According to r²SCAN+rVV10 and r²SCAN, W3MoSe4S4 (P3m1) has a hole–LO-phonon Fröhlich coupling α$_h$ of 0.016, an E$_{bind}$ of the hole polaron of 0.58 meV and a polaronic hole mass of 0.76 m0.

According to r²SCAN+rVV10 and r²SCAN, cotunnite (lead chloride) (Pnma, #62) has a hole–LO-phonon Fröhlich coupling α$_h$ of 7.44 and an average ħω_LO of 23 meV.

At the r2SCAN meta-GGA level, Ba$_2$As$_6$O$_{11}$ (P1, #1) shows a hole–LO-phonon Fröhlich coupling α$_h$ of 8.27 and an average ħω_LO of 38 meV.

According to r²SCAN+rVV10 and r²SCAN, Sb$_2$Te$_3$ (antimony telluride) (P$\bar{3}$m1, #164) has a hole–LO-phonon Fröhlich coupling α$_h$ of 0.270, an E$_{bind}$ of the hole polaron of 4.4 meV, a polaronic hole mass of 0.18 m0 and an average ħω_LO of 16 meV.